Calculated properties

Crystal, Symmetry, Theory, Result
CuCa2Sr, Cmcm, r²SCAN, resistivity times mean free path along worst axis 24.5 ×10⁻¹⁶ Ω m²
Ba2Te3, I41/amd, r2SCAN+rVV10, resistivity times mean free path along worst axis 198 ×10⁻¹⁶ Ω m²
Ga2Pd7Zr, I4/mmm, r²SCAN, resistivity times mean free path along worst axis 48.4 ×10⁻¹⁶ Ω m²
La4CuTe3, Cmmm, r2SCAN+rVV10, resistivity times mean free path along worst axis 51.1 ×10⁻¹⁶ Ω m²; spin polarisation of current -18 %